- SrMg2Cu2 in I4/mmm, #139: PBEsol (remark: without LO-TO splitting) maximum zone-center phonon frequency (no LO-TO splitting) 269 1/cm
- C12H10O2S2 in P21/c, #14: r2SCAN+rVV10 closest C–H contact distance 1.08 Å, closest C–O contact distance 1.23 Å, NN C–C separation 1.38 Å, closest C–S contact distance 1.70 Å